Formula & Symmetry & Method & Result \\
\hline
Cs$_3$Cr$_2$Cl$_7$ & I4/mmm, tetragonal & hybrid DFT (HSE06) & magnitude of the largest Cr magnetic moment within atomic spheres 3.51 Bohr magnetons \\
BaFe$_2$Nb$_2$(PO$_4$)$_6$ & P2$_1$/c, monoclinic & hybrid DFT (HSE06) & magnitude of the largest Fe magnetic moment within atomic spheres 4.10 Bohr magnetons \\